First-principles data

Ba3ThSe5S2 in Imm2, point defect N(S) by r²SCAN+rVV10 with HSE06 band edges => zero phonon line (electron capture at charge 0) 1.38 eV, relaxation energy (electron capture at charge 0) 0.79 eV, mean phonon energy (electron capture at charge 0) 31 meV, lower bound on the Huang Rhys factor (electron capture at charge 0) 25.9, classical barrier to nonradiative capture (electron capture at charge 0) 0.11 eV, emission peak if radiative (electron capture at charge 0) 0.59 eV